Calculated properties

With r2SCAN+rVV10, we obtain for cubic Cu(100)/monoclinic Al2O3(100) a minimum interfacial distance of 2.48 Å and an interface dipole potential of 0.76 eV.

Calculations on tetragonal CuAlTe2(001)/cubic GaSb(100), lattice match 2 with r2SCAN+rVV10 yield a minimum distance across the interface of 2.52 Å.

Calculations on orthorhombic Bi2SiO5(100)/monoclinic GdTaO4(001) with r2SCAN+rVV10 yield a minimum interfacial distance of 2.16 Å.

With r2SCAN+rVV10, we obtain for SiO2(110) [I-42d]/tetragonal CuGaSe2(101) a minimum interfacial distance of 1.81 Å.

Calculations on orthorhombic Cu3Al(100)/trigonal SiO2(01-11) with r2SCAN+rVV10 yield a minimum interfacial distance of 1.82 Å and an interface dipole potential of 0.17 eV.

Calculations on cubic Pt(110)/rhombohedral LaAlO3(10-14), lattice match 2 with r2SCAN+rVV10 yield a minimum interfacial distance of 1.99 Å and an interface dipole potential of 0.879 eV.

Calculations on monoclinic MoO2(100)/hexagonal InGaO3(0001) with r2SCAN+rVV10 yield a minimum interfacial distance of 1.86 Å and an interface dipole potential of 0.07 eV.

With r2SCAN+rVV10, we obtain for orthorhombic ZrSi2(021)/orthorhombic YCuS2(100) a minimum interfacial distance of 2.20 Å and an interface dipole potential of 0.659 eV.